Simulation summary

| Formula | Space group | Functional | Remark | Result |
|---|---|---|---|---|
| InSbSe4 | P2/m | HSE06 + spin-orbit coupling | - | intrinsic Seebeck coefficient at 300 K with DOS scattering -155 μV/K; intrinsic Seebeck coefficient at 600 K with DOS scattering -132 μV/K; intrinsic Seebeck coefficient at 900 K with DOS scattering -134 μV/K |
| monoclinic PbP₇ | #14 | r2SCAN + spin-orbit coupling | The undoped crystal's own electrons and holes change the coefficient by 10 μV/K or more up to 10¹⁸ per cm³ at 900 K, and the second set's often at heavier doping and lower temperature too. Those values hang on the gap, and on giving electrons and holes the same relaxation time. r2SCAN usually makes a gap too narrow. HSE06 gives these bands a gap of 1.21 eV | intrinsic Seebeck coefficient at 600 K with DOS scattering 601 μV/K; intrinsic Seebeck coefficient at 900 K with DOS scattering 453 μV/K |
| cubic La₄Ge₃ | #220 | HSE06 + spin-orbit coupling | - | intrinsic Seebeck coefficient at 300 K with DOS scattering 47 μV/K; intrinsic Seebeck coefficient at 600 K with DOS scattering 46 μV/K; intrinsic Seebeck coefficient at 900 K with DOS scattering 41 μV/K |
| cubic Na₃Sb | - | HSE06 + spin-orbit coupling | - | intrinsic Seebeck coefficient at 600 K with DOS scattering -769 μV/K; intrinsic Seebeck coefficient at 900 K with DOS scattering -512 μV/K |
| 3R-MoSeS | - | r2SCAN + spin-orbit coupling | The undoped crystal's own electrons and holes change the coefficient by 10 μV/K or more up to 10¹⁸ per cm³ at 900 K, and the second set's often at heavier doping and lower temperature too. Those values hang on the gap, and on giving electrons and holes the same relaxation time. r2SCAN usually makes a gap too narrow. HSE06 gives these bands a gap of 1.34 eV | intrinsic Seebeck coefficient at 600 K with DOS scattering 590 μV/K; intrinsic Seebeck coefficient at 900 K with DOS scattering 445 μV/K |
| NbTe4 | P4/mcc | HSE06 + spin-orbit coupling | - | intrinsic Seebeck coefficient at 300 K with DOS scattering 1 μV/K; intrinsic Seebeck coefficient at 600 K with DOS scattering 0 μV/K; intrinsic Seebeck coefficient at 900 K with DOS scattering 0 μV/K |
| delta′-NbN | #194 | r2SCAN + spin-orbit coupling | The undoped crystal's own electrons and holes change the coefficient by 10 μV/K or more up to 10²¹ per cm³ at 300 K, up to 10²¹ at 600 K and up to 10²¹ at 900 K, and the second set's often at heavier doping and lower temperature too. Those values hang on the overlap, and on giving electrons and holes the same relaxation time. r2SCAN can close a real gap. HSE06 gives these bands no gap | intrinsic Seebeck coefficient at 300 K with DOS scattering -5 μV/K; intrinsic Seebeck coefficient at 600 K with DOS scattering -11 μV/K; intrinsic Seebeck coefficient at 900 K with DOS scattering -16 μV/K |
| orthorhombic Sc₂GeS₄ | #62 | HSE06 + spin-orbit coupling | - | intrinsic Seebeck coefficient at 900 K with DOS scattering 591 μV/K |
| orthorhombic TaPtS₅ | #63 | HSE06 + spin-orbit coupling | - | intrinsic Seebeck coefficient at 300 K with DOS scattering -31 μV/K; intrinsic Seebeck coefficient at 600 K with DOS scattering -46 μV/K; intrinsic Seebeck coefficient at 900 K with DOS scattering -48 μV/K |
| AgBiTe2 | R-3m | r2SCAN + spin-orbit coupling | The undoped crystal's own electrons and holes change the coefficient by 10 μV/K or more up to 10²⁰ per cm³ at 300 K, up to 10²⁰ at 600 K and up to 10²¹ at 900 K, and the second set's often at heavier doping and lower temperature too. Those values hang on the overlap, and on giving electrons and holes the same relaxation time. r2SCAN can close a real gap. HSE06 gives these bands a gap of 0.15 eV | intrinsic Seebeck coefficient at 300 K with DOS scattering -37 μV/K; intrinsic Seebeck coefficient at 600 K with DOS scattering -47 μV/K; intrinsic Seebeck coefficient at 900 K with DOS scattering -40 μV/K |
| monoclinic Ba₂P₇Cl | #11 | r2SCAN + spin-orbit coupling | - | intrinsic Seebeck coefficient at 900 K with DOS scattering -104 μV/K |
| La2Te2S | Cmc21 | r2SCAN + spin-orbit coupling | - | intrinsic Seebeck coefficient at 900 K with DOS scattering -743 μV/K |